Simulation summary

r2SCAN meta-GGA run on cubic Mn6Ni16Si7 (space group #225) finished: cell volume V (116 atoms) = 1347 Å³
r²SCAN+rVV10 run on orthorhombic Cd(NO3)Cl (space group #33) finished: volume of the conventional unit cell (24 atoms) = 380.4 Å³
GGA-PBEsol run on Ag2ScInS4 (space group P2221) finished: unit cell volume (16 atoms) = 376.3 Å³, volume per atom = 23.52 Å³
r2SCAN meta-GGA run on monoclinic Sc4CuAu3Ga4 (space group #6) finished: unit cell volume = 214.6 Å³, number of formula units Z = 1